At the r2SCAN level, Ti3Nb3B4 (Amm2, no. 38) shows an elastic constant (C11) of 358 GPa, an elastic constant (C12) of 135 GPa, an elastic constant (C13) of 130 GPa, an elastic constant (C22) of 410 GPa, an elastic constant (C23) of 126 GPa and an elastic constant (C33) of 380 GPa.